First-principles data

At the r2SCAN level, Eu1 O6 Si1 Te1 (space group P312) shows a (ρλ)_max (worst transport axis) of 194 ×10⁻¹⁶ Ω m².
According to r2SCAN, Al3 Au4 La2 Sc1 (space group P4̄m2) has a (ρλ)_max (worst transport axis) of 41.0 ×10⁻¹⁶ Ω m².
At the r2SCAN level, Mg7 Sn1 (space group I4/mmm) shows a (ρλ)_max (worst transport axis) of 12.4 ×10⁻¹⁶ Ω m².
According to r2SCAN, Cu2 Mn1 Zn6 (space group C2/m) has a (ρλ)_max (worst transport axis) of 17.8 ×10⁻¹⁶ Ω m².
According to r2SCAN, Cu1 In4 Rh3 (space group I4/mmm) has a (ρλ)_max (worst transport axis) of 15.5 ×10⁻¹⁶ Ω m².
At the r2SCAN level, Cu3 La2 Rh1 Sn4 (space group P4̄m2) shows a (ρλ)_max (worst transport axis) of 25.7 ×10⁻¹⁶ Ω m².
At the r2SCAN level, Ag1 Au1 Cs4 F1 (space group P2₁/m) shows a (ρλ)_max (worst transport axis) of 66.6 ×10⁻¹⁶ Ω m².
According to r2SCAN, Hf1 Mn1 Rh6 (space group P4/mmm) has a (ρλ)_max (worst transport axis) of 11.6 ×10⁻¹⁶ Ω m².
At the r2SCAN level, ordered Zr₂.₅Ti₀.₅Au (space group P4̄m2) shows a (ρλ)_max (worst transport axis) of 19.8 ×10⁻¹⁶ Ω m².
At the r2SCAN level, B4 Mg1 Ta1 (space group P6/mmm) shows a (ρλ)_max (worst transport axis) of 13.6 ×10⁻¹⁶ Ω m².
At the r2SCAN level, Au1 Pt6 V1 (space group P4/mmm) shows a (ρλ)_max (worst transport axis) of 16.8 ×10⁻¹⁶ Ω m².
According to r2SCAN, Pd2 Ti1 Zn3 (space group P4mm) has a (ρλ)_max (worst transport axis) of 32.5 ×10⁻¹⁶ Ω m².